First-principles data

TaCdI4 (space group C2/m); rev-vdW-DF2 (remark: doubtful: the cells may be in different spin or electronic states, so their differences needn't come from the stated change); volume of the conventional unit cell: 413.5 Å³; number of atoms in the cell: 12; volume per atom: 34.46 Å³
GaInBa$_{3}$ (space group Cmcm); r2SCAN+rVV10; volume of the conventional unit cell (20 atoms): 832.0 Å³
C$_{20}$H$_{10}$F$_{8}$O$_{4}$ (space group P$\bar{1}$); r2SCAN+rVV10; volume of the conventional unit cell: 425.9 Å³; number of formula units Z: 1
PbTlIBr$_{2}$ (space group Cmc2$_{1}$); PBEsol; volume of the conventional unit cell: 709.8 Å³; number of atoms in the cell: 20
Li$_{8}$S$_{3}$O (space group Pm$\bar{3}$m); PBEsol; volume of the conventional unit cell (12 atoms): 158.1 Å³; volume per atom: 13.18 Å³
VLi$_{3}$SSe$_{3}$ (space group R3m); SevenNet-0 (machine-learned potential); volume of the conventional unit cell (hexagonal axes, 24 atoms): 684.5 Å³
Al$_{6}$CuCoMo (space group I4mm); PET-OMat-S (machine-learned potential); volume of the conventional unit cell: 298.9 Å³; number of formula units Z: 2
Sn$_{3}$Zn$_{3}$La$_{2}$Ba (space group P6$_{3}$/mmc); r²SCAN; volume of the conventional unit cell (Z = 2): 505.4 Å³
GeTe2 (space group Pa-3); r²SCAN; volume of the conventional unit cell (Z = 4): 374.3 Å³
BaBAsS$_{4}$ (space group Pnma); r2SCAN+rVV10; volume of the conventional unit cell: 689.1 Å³; number of atoms in the cell: 28; volume per atom: 24.61 Å³
C (carbon) (space group Fmmm); rVV10; volume of the conventional unit cell (8 atoms): 71.92 Å³; volume per atom: 8.990 Å³
L12 Co$_{3}$V; r²SCAN; volume of the conventional unit cell: 43.32 Å³; number of atoms in the cell: 4
Cu2BeSiS4 (space group I-4); HSE06; volume of the conventional unit cell (Z = 2): 268.5 Å³; volume per atom: 16.78 Å³
In$_{2}$Sb$_{2}$Se$_{3}$Te$_{3}$ (space group Imm2); r²SCAN; volume of the conventional unit cell: 569.7 Å³; number of formula units Z: 2
MgGeZn$_{4}$O$_{6}$ (space group P3m1); MACE-MPA-0 (machine-learned potential); volume of the conventional unit cell: 157.2 Å³; number of formula units Z: 1; volume per atom: 13.10 Å³
ZrTiO4 (space group Pmc21); r²SCAN; volume of the conventional unit cell: 222.5 Å³; number of atoms in the cell: 12
Ti$_{3}$C (space group P$\bar{3}$m1); PBEsol; volume of the conventional unit cell: 220.2 Å³; number of formula units Z: 4
CaSO$_{4}$ (calcium sulphate) (space group F$\bar{4}$3m); PBE; volume of the conventional unit cell (24 atoms): 633.6 Å³
EuSrSi (space group Pnma); r²SCAN; volume of the conventional unit cell: 377.9 Å³; number of atoms in the cell: 12
PuAgZnAs2 (space group P3m1); r²SCAN; volume of the conventional unit cell (5 atoms): 108.4 Å³; volume per atom: 21.68 Å³
ZrTiPd2Cu2Al2 (space group P-4m2); r2SCAN-L; volume of the conventional unit cell: 121.3 Å³; number of formula units Z: 1
CuPt-ordered In2PAs (space group R3m); GFN1-xTB (tight binding); volume of the conventional unit cell (hexagonal axes, 12 atoms): 327.0 Å³
SnAg$_{4}$Sc$_{5}$ (space group P4/mmm); PBEsol; volume of the conventional unit cell: 198.6 Å³; number of formula units Z: 1
Cr3WN4 (space group P-6m2); r²SCAN; volume of the conventional unit cell (Z = 1): 72.08 Å³